First-principles data

r²SCAN run on W2MoGeC4 (P3m1, no. 156), ε_biax = +0.5% in the (11-20) plane finished: D(E) averaged from about 0.2 eV below to about 0.2 eV above EF = 0.480 states/eV per atom, E(ε) − E(0) = 0.649 meV per atom, mean biaxial stress (tension positive) = 1.726 GPa
SCAN run on ZrNbN2 (Pmma, no. 51), lattice parameters set to TaNbN2 values finished: D(E) averaged from about 0.2 eV below to about 0.2 eV above EF = 0.367 states/eV per atom